r²SCAN run on orthorhombic HoMnGe in Pnma, orthorhombic finished: unit cell volume (12 atoms) = 234.0 Å³, volume per atom = 19.50 Å³
rev-vdW-DF2 run on Ge3Te4 in R3m finished: unit cell volume (hexagonal axes, 21 atoms) = 621.6 Å³
r²SCAN run on Zr4TaNbN6 in P-62m finished: unit cell volume = 152.4 Å³, number of atoms in the cell = 12
PET-MAD-S 1.6 (machine-learned potential) run on hexagonal LiAgF2 in P63/mmc, hexagonal finished: unit cell volume = 87.63 Å³, number of formula units Z = 2
r²SCAN+rVV10 run on rhombohedral MnVTe3 in R-3, rhombohedral finished: unit cell volume (hexagonal axes) = 768.9 Å³, number of formula units Z = 6
r²SCAN run on tetragonal ErRh2B2C in I4/mmm, tetragonal finished: unit cell volume = 145.2 Å³, number of atoms in the cell = 12, volume per atom = 12.10 Å³
r²SCAN run on rhombohedral TlGaO3 in R-3, rhombohedral finished: unit cell volume (hexagonal axes) = 355.8 Å³, number of atoms in the cell = 30, volume per atom = 11.86 Å³
PET-OMAD-S (machine-learned potential) run on hexagonal PdAu3 in P63/mmc, hexagonal finished: unit cell volume = 130.3 Å³, number of formula units Z = 2
r²SCAN run on tetragonal Ti5WRu4 in P4/mmm, tetragonal finished: unit cell volume (Z = 1) = 147.2 Å³
r²SCAN run on orthorhombic SrZnOS in P212121, orthorhombic finished: unit cell volume = 302.9 Å³, number of atoms in the cell = 16
HSE06 run on rhombohedral Lu2C3N6 in R-3c, rhombohedral finished: unit cell volume (hexagonal axes, Z = 6) = 1018 Å³
GGA-PBEsol run on orthorhombic SrLaAgSe3 in Cmcm, orthorhombic finished: unit cell volume (Z = 4) = 635.3 Å³
r²SCAN run on monoclinic ZrPdAu4 in C2/m, monoclinic finished: unit cell volume = 209.3 Å³, number of atoms in the cell = 12
r²SCAN run on tetragonal NbCo2Pd in I4/mmm, tetragonal finished: unit cell volume (Z = 2) = 110.1 Å³
GGA-PBEsol run on trigonal Mo2ZrCN2 in P3m1, trigonal finished: unit cell volume = 63.88 Å³, number of formula units Z = 1
r²SCAN run on trigonal Rh2In3 in P-3m1, trigonal finished: unit cell volume = 95.82 Å³, number of atoms in the cell = 5, volume per atom = 19.16 Å³
GGA-PBEsol run on monoclinic CaY2Au2AgIn3 in Cm, monoclinic finished: unit cell volume = 806.9 Å³, number of atoms in the cell = 36
r²SCAN+rVV10 run on L12 Cu3Au in Pm-3m finished: unit cell volume (Z = 1) = 51.32 Å³
rSCAN run on orthorhombic InS in Pnnm (remark: doubtful: it relaxed to a cell whose proportions differ from the given one's by over 8%) finished: unit cell volume (8 atoms) = 198.4 Å³, volume per atom = 24.80 Å³
r²SCAN run on orthorhombic Cs2NaCaF5 in Imma, orthorhombic finished: unit cell volume (Z = 4) = 722.9 Å³, volume per atom = 20.08 Å³
MACE-MPA-0 (machine-learned potential) run on orthorhombic CsLi3Cl4 in Cmmm, orthorhombic finished: unit cell volume = 386.5 Å³, number of formula units Z = 2
GGA-PBEsol run on tetragonal Na4SSe in P4/mmm, tetragonal finished: unit cell volume = 145.7 Å³, number of atoms in the cell = 6
HSE06 run on Mg2Sc2Pt4B in I4/mmm finished: unit cell volume (Z = 2) = 291.5 Å³
r²SCAN+rVV10 run on K4NpPu3S8 in R-3m finished: unit cell volume (hexagonal axes) = 1289 Å³, number of formula units Z = 3